Calculated properties

At the PET-OMAD-S (machine-learned potential) level, tetragonal Ti2MoSi (#131) shows a lowest optical phonon at the zone centre (negative if imaginary) of 169.8 cm⁻¹.
At the r2SCAN level, orthorhombic Sc6Cu2Ga (#71) shows a states at the Fermi level per eV per atom of its element (Sc 3d) of 0.93, a states at the Fermi level per eV per atom of its element (Cu 3d) of 0.15, a states at the Fermi level per eV per atom of its element (Ga 4s) of 0.021 and a states at the Fermi level per eV per atom of its element (Ga 4p) of 0.37.
At the r2SCAN+D3(BJ) level, V3MoS5Se3 (P3m1) shows a lowest optical phonon at the zone centre (negative if imaginary) of 19.54 cm⁻¹.
At the r2SCAN with spin–orbit coupling level, cubic antiperovskite Rb3AuO (remark: The undoped crystal's own electrons and holes change the coefficient by 10 μV/K or more up to 10¹⁹ per cm³ at 300 K, up to 10²⁰ at 600 K and up to 10²¹ at 900 K, and the second set's often at heavier doping and lower temperature too. Those values, of which some even have their sign reversed, hang on the gap, and on giving electrons and holes the same relaxation time. r2SCAN usually makes a gap too narrow. HSE06 gives these bands a gap of 0.94 eV) shows a undoped Seebeck coefficient (300 K) of -184 μV/K, a undoped Seebeck coefficient (600 K) of -96 μV/K and a undoped Seebeck coefficient (900 K) of -74 μV/K.
According to r2SCAN, orthorhombic FrZnGaF6 (#74) has an electrons per atom (filled shells, Zn 3d) of 10, a band centre from the valence band top (filled shells, Zn 3d) of -2.96 eV, an electrons per atom (filled shells, Ga 4s) of 0.4, a band centre from the valence band top (filled shells, Ga 4s) of -6.68 eV, an electrons per atom (filled shells, Ga 4p) of 0.6 and a band centre from the valence band top (filled shells, Ga 4p) of -4.60 eV.
According to r2SCAN, rhombohedral KSrSCl (#160) has a volume of 30.0 Å³/atom.
According to DD-RSH-CAM, N substituting for O in monoclinic La2ScAlO6 (#14) (Wyckoff position 4e at (0.33, 0.23, 0.04)) (remark: further charges may be stable) has a transition level above valence band (+3/+2) of 2.10 eV, a transition level below conduction band (+3/+2) of 4.83 eV, a transition level above valence band (+2/0) of 2.25 eV, a transition level below conduction band (+2/0) of 4.69 eV, a transition level above valence band (0/-1) of 2.93 eV and a transition level below conduction band (0/-1) of 4.00 eV.
At the r2SCAN level, orthorhombic CaMg3Cu (#65) shows an electrons per atom (filled shells, Cu 3d) of 9.9 and a band centre from the Fermi level (filled shells, Cu 3d) of -3.16 eV.
At the r2SCAN+rVV10 level, tetragonal La4Sb2N (#139) shows a field gradient Vzz (Sb) of -5.36 ×10²¹ V/m², a field gradient's asymmetry (Sb) of 0.00, a quadrupole coupling size (Sb) of 70.4 MHz, a highest NQR line (Sb) of 21.1 MHz, a field gradient Vzz (N) of 4.89 ×10²¹ V/m² and a field gradient's asymmetry (N) of 0.00.
At the r2SCAN level, monoclinic Sc6AsTe3Se2 (#12) shows an electrons per atom (filled shells, Te 5s) of 1.7, a band centre from the Fermi level (filled shells, Te 5s) of -12.53 eV, an electrons per atom (filled shells, Te 5p) of 4.7, a band centre from the Fermi level (filled shells, Te 5p) of -4.11 eV, an electrons per atom (filled shells, Se 4p) of 4.7 and a band centre from the Fermi level (filled shells, Se 4p) of -5.28 eV.
At the r2SCAN level, tetragonal MgCdGe2P4 (#82) (remark: signs depend on the cell's orientation) shows a second-harmonic coefficient (d14) of 85.4 pm/V and a second-harmonic coefficient (d31) of 3.83 pm/V.
At the r2SCAN+rVV10 level, I4/mmm Ba4Sb2O (001) on a R-3m RbSmSe2 (0001) substrate shows a work of separation of 0.214 J/m², a shortest distance across of 3.58 Å and an interface dipole of 0.824 eV.
According to r2SCAN+rVV10, F-43m ZnS (110) on an Ia-3 Gd2O3 (110) substrate has a work of separation of 1.46 J/m², a shortest distance across of 1.93 Å and an interface dipole of 2.66 eV.
At the r2SCAN+rVV10 level, monoclinic AgGa2Te3I (#8) shows a mean Bader charge (Ag) of 0.18 e, a mean Bader charge (Ga) of 0.74 e, a mean Bader charge (Te) of -0.43 e and a mean Bader charge (I) of -0.37 e.
At the r2SCAN level, hexagonal Ta4InGeC2 (#187) shows a colour CIELAB (L*) of 74, a colour CIELAB (a*) of 1, a colour CIELAB (b*) of 2 and a colour CIELAB (C*) of 2.
At the r2SCAN with HSE06 band edges level, Si vacancy in Ca2GeSiN4 (I-4) shows a transition level above valence band (-3/-4) of 3.08 eV and a transition level below conduction band (-3/-4) of 1.93 eV.
According to r2SCAN, cubic Ti4ON3 (#221) has a phonon energy below which half of the resistivity at 77 K lies of 18 meV.
According to r2SCAN, In2WO3 (P-1) has a formation energy of -1.52 eV/atom.
According to r2SCAN+rVV10 shifted to the HSE06 gap, triclinic Se2F (#1) has a refractive index at 589 nm (at 40° from a) of 3.23, a refractive index at 589 nm (at 46° from c) of 3.14 and a refractive index at 589 nm (at 50° from a) of 3.51.
At the r2SCAN+rVV10 level, the (131) face of monoclinic Y6GaS5 (#12) shows a surface energy of 0.90 J/m2.
At the HSE06 level, vanadium substituting for Ti in cubic TiMnPtAl (#216) (1/8 substitution) shows a calculated widest gap near the Fermi level of 1.037 eV and a calculated gap between filled and empty levels of 0.000 eV.
According to r2SCAN+rVV10, monoclinic Sr4PdBi2Sb2 (#12) has an electrons per atom (filled shells, Pd 4d) of 9.6, a band centre from the Fermi level (filled shells, Pd 4d) of -3.00 eV, an electrons per atom (filled shells, Bi 6s) of 1.9, a band centre from the Fermi level (filled shells, Bi 6s) of -10.93 eV, an electrons per atom (filled shells, Bi 6p) of 3.9 and a band centre from the Fermi level (filled shells, Bi 6p) of -2.41 eV.
At the r2SCAN level, triclinic Hf7TiO16 (#1) shows a distance to the next valence band of 0.04 eV.
At the HSE06 level, the (20-1) surface of CaV2O6 (C2/m) (ending in O over V, from the bulk band edges) shows a surface ionization energy of 9.72 eV.
According to r2SCAN+U, monoclinic Ag2NiF8 (#14) has a field gradient Vzz (Ag) of -23.4 ×10²¹ V/m², a field gradient's asymmetry (Ag) of 0.08, a field gradient Vzz (Ni) of -3.10 ×10²¹ V/m², a field gradient's asymmetry (Ni) of 0.23, a quadrupole coupling size (Ni) of 12.1 MHz and a highest NQR line (Ni) of 6.13 MHz.
At the r2SCAN+U level, trigonal BaPuTiO6 (#163) shows an electrons per atom (filled shells, Ba 5p) of 5.9, a band centre from the valence band top (filled shells, Ba 5p) of -10.85 eV, an electrons per atom (filled shells, Pu 6d) of 1.6, a band centre from the valence band top (filled shells, Pu 6d) of -3.90 eV, an electrons per atom (filled shells, Pu 5f) of 4.7 and a band centre from the valence band top (filled shells, Pu 5f) of -2.08 eV.
According to r2SCAN, La2Ni9Zn (Cmmm) has a field gradient Vzz (La) of 7.29 ×10²¹ V/m², a field gradient's asymmetry (La) of 0.07, a quadrupole coupling size (La) of 36.3 MHz, a highest NQR line (La) of 7.78 MHz, a field gradient Vzz (Zn) of 7.23 ×10²¹ V/m² and a field gradient's asymmetry (Zn) of 0.83.
According to HSE06 with spin–orbit coupling, rhombohedral BiSiTe3 (#148) has a undoped conductivity over relaxation time (a, 300 K) of 0.00044 ×10¹⁸ per Ω m s, a undoped conductivity over relaxation time (a, 600 K) of 0.061 ×10¹⁸ per Ω m s, a undoped conductivity over relaxation time (a, 900 K) of 0.43 ×10¹⁸ per Ω m s, a undoped conductivity over relaxation time (c, 300 K) of 0.00017 ×10¹⁸ per Ω m s, a undoped conductivity over relaxation time (c, 600 K) of 0.021 ×10¹⁸ per Ω m s and a undoped conductivity over relaxation time (c, 900 K) of 0.16 ×10¹⁸ per Ω m s.
At the HSE06 level, tetragonal ZrTiCu (#123) shows a lowest optical phonon at the zone centre (negative if imaginary) of 89.82 cm⁻¹.
At the r2SCAN+rVV10 with HSE06 band edges level, Im-3m Nb (110) deposited on Im-3 IrP3 (110) (remark: this method failed a lab check: a barrier's change between two metals on one substrate) shows an electron barrier of 1.02 eV and a hole barrier of -0.32 eV.
According to r2SCAN+rVV10, Sn(SH)I (C2/m) has an energy above hull of 33 meV/atom, a cohesive energy of 2.95 eV/atom, a density of 4.56 g/cm³ and a formation energy with spin-orbit coupling of -0.357 eV/atom.
According to r2SCAN, orthorhombic SiO2 (#20) has a nearest neighbours (Si–O) of 1.60 Å.